ordered Ga0.75Al0.25N (P-43m); r²SCAN; constant-volume temperature coefficient of the bandgap at room temperature: -0.31 meV/K; fixed-lattice el-ph contribution to ΔEg(ZPR): -230 meV; vibrational correction to the static bandgap at room temperature without lattice expansion: -279 meV
Fe2TiSi (Fm-3m); r²SCAN; implicit (volume expansion) part of the temperature derivative of the energy gap at room temperature: -0.02 meV/K; zero-point lattice expansion (ZPLE) contribution to the band gap ZPR: -6 meV; band gap shift at room temperature due to zero-point and thermal lattice expansion: -10 meV
InSbS3 (Pnma); r²SCAN; constant-volume temperature coefficient of the bandgap at room temperature: -0.64 meV/K; fixed-lattice el-ph contribution to ΔEg(ZPR): -135 meV; vibrational correction to the static bandgap at room temperature without lattice expansion: -271 meV
Zr3O3N2 (Cmcm); r²SCAN; temperature coefficient of the band gap at room temperature: -0.33 meV/K; zero-point renormalisation (ZPR) of Eg: -383 meV; total bandgap shift (zero-point + thermal) at room temperature: -427 meV; temperature-induced bandgap shift from 0 K to 300 K: -44 meV; mean ε∞: 5.40
Ca2ZnN2 (I4/mmm); r²SCAN; implicit (volume expansion) part of the temperature derivative of the energy gap at room temperature: 0.08 meV/K; zero-point lattice expansion (ZPLE) contribution to the band gap ZPR: 17 meV; band gap shift at room temperature due to zero-point and thermal lattice expansion: 30 meV
Cu2ZnSiSeS3 (Cm); r²SCAN; temperature coefficient of the band gap at room temperature: -0.38 meV/K; zero-point renormalisation (ZPR) of Eg: -106 meV; total bandgap shift (zero-point + thermal) at room temperature: -171 meV; temperature-induced bandgap shift from 0 K to 300 K: -65 meV; mean ε∞: 7.10